{"formula": "hafnium zirconate", "sg": "P21, No. 4", "xc": "r2SCAN shifted to the HSE06 gap", "refractive index (589 nm, 3° from c)": 2.13, "n (E ∥ b, λ = 589 nm)": 2.14, "refractive index nearly perpendicular to (100) at a wavelength of 589 nm": 2.19}